{"compound": "tantalum iridium indium antimonide Ta2Ir2InSb", "space_group": "I-42d", "method": "r²SCAN", "mean net atomic charge of Ta from Bader analysis [e]": 1.50, "mean net atomic charge of Ir from Bader analysis [e]": -1.80, "mean net atomic charge of In from Bader analysis [e]": 0.37, "mean net atomic charge of Sb from Bader analysis [e]": 0.23}